| Formula | Symmetry | Theory | Computed min. direct gap (incl. SOC) [eV] |
|---|---|---|---|
| RbNa₃Au₂Sb₂ | Pm | r2SCAN+rVV10 | 0.81 |
| Cs2AuHgCl | P4/nmm | r2SCAN+rVV10 | 0.78 |
| RbCaSbS4 | P21/m | r2SCAN+rVV10 | 2.41 |
| Li2TaNbO4 | P-6m2 | r2SCAN meta-GGA | 1.64 |
| Li2HfCl6 | P-31c | r2SCAN+rVV10 | 4.55 |
| SnGe₂Se₂S | Cmc2₁ | r2SCAN+rVV10 | 1.53 |
| Rb3LiTl2I6 | C2/m | r2SCAN+rVV10 | 3.23 |
| Ca₃Y₂UN₆ | C2/m | r2SCAN meta-GGA | 1.61 |
| Be3WN4 | Pmn21 | r2SCAN meta-GGA | 3.60 |
| Cs₂TlCl₅ | Pnma | r2SCAN+rVV10 | 2.28 |